DFT results

Task: estimate the r²SCAN result for Sr2Pt2In (space group Immm).
Answer: mean Bader basin volume V_Bader of Sr 19.5 Å3, mean Bader basin volume V_Bader of Pt 30.3 Å3 and mean Bader basin volume V_Bader of In 26.4 Å3